Calculated properties

Compound	Symmetry	Method	Optical reflectivity R at 450 nm [%]	Optical reflectivity R at 550 nm [%]	Optical reflectivity R at 633 nm [%]	Optical reflectivity R at 650 nm [%]
Hf3Cu8	Pnma	DFT (r2SCAN)	54	57	62	62
tetragonal Eu3Ag2	P4/mbm	DFT (r2SCAN)	53	57	58	59
Y2AgZn16	R3m	DFT (r2SCAN)	64	57	55	56
V3Fe2	P4/mmm	DFT (r2SCAN)	53	51	54	54
CuSnO(AsO4)	C2/c	DFT (r2SCAN)	11	12	10	11
cubic Ir4InSb12	Im-3	DFT (r2SCAN)	53	55	50	50
NiPd6Cu	P4/mmm	DFT (r2SCAN)	64	69	72	73
Li2Sc2PdPtAl2	P-4m2	DFT (r2SCAN)	52	47	47	44
orthorhombic Rh2InGe	Pmmn	DFT (r2SCAN)	46	54	54	54
Sr2PdPt3As4	P-4m2	DFT (r2SCAN)	31	47	58	61
tetragonal Mg3InTe4	I-42m	r²SCAN+rVV10	26	24	21	21
monoclinic Y6C2PS3	C2/m	DFT (r2SCAN)	28	30	29	29
rhombohedral Mg2Pd4AuTe	R-3m	DFT (r2SCAN)	48	45	49	51
rhombohedral SrY2Rh9	R-3m	DFT (r2SCAN)	60	67	69	68
tetragonal ordered Mg0.5Zn0.5Ni	P4/mmm	DFT (r2SCAN)	39	56	63	64
Ti6CoTe2	P-62m	DFT (r2SCAN)	51	48	55	56
Mg2Ga2Sn	P4/mbm	DFT (r2SCAN)	83	88	90	90
orthorhombic Mg3Pt4In4	Immm	DFT (r2SCAN)	63	65	71	72
orthorhombic Pt2B	Pnma	DFT (r2SCAN)	48	50	50	50
Y2ZnIn3	P63/mmc	DFT (r2SCAN)	52	56	52	51
Y4Pd3Pt	Pmm2	DFT (r2SCAN)	45	49	52	53
hexagonal Zr9Mo4Ni	P63/mmc	DFT (r2SCAN)	57	59	61	62
orthorhombic Ti3InN	Cmcm	DFT (r2SCAN)	47	51	52	52
BaRh3As2	C2/m	DFT (r2SCAN)	45	52	54	55